Computed values

Ba2NiIrO6 (Fm-3m) (at 600 K) was studied in r2SCAN+U, where its percentage ratio of third-order to harmonic forces under classical thermal sampling equals 23, its 100 × τ$_{4ph}$⁻¹/τ$_{total}$⁻¹ for heat-carrying modes equals 11 and its coherence contribution to lattice thermal conductivity in percent equals 9.